formula; space group; method; result; expt.
B2 TlSm; -; r2SCAN; "strongest Raman line efficiency 0 ×10⁻⁹ per cm per sr; total Raman efficiency 0 ×10⁻⁹ per cm per sr"; -
AsTe; Fm-3m; r²SCAN+rVV10; "strongest Raman line efficiency 0 ×10⁻⁹ per cm per sr; total Raman efficiency 0 ×10⁻⁹ per cm per sr"; -
antiperovskite AlSc3C; -; r2SCAN; "strongest Raman line efficiency 0 ×10⁻⁹ per cm per sr; total Raman efficiency 0 ×10⁻⁹ per cm per sr"; -
rock-salt PbTe; Fm-3m; r²SCAN+rVV10 and r²SCAN; "strongest Raman line efficiency 0 ×10⁻⁹ per cm per sr; total Raman efficiency 0 ×10⁻⁹ per cm per sr; mean electronic permittivity 23.45"; electronic permittivity = 32.8 (NaCl type, 300 K)